Simulation summary

CaZrO3 (010) [Pnma]/Pd (100) [Fm-3m] interface
functional: r²SCAN+rVV10
remark: it rests on a soft mode; this method missed its lab check
out-of-plane static ε_r of the film: 47.1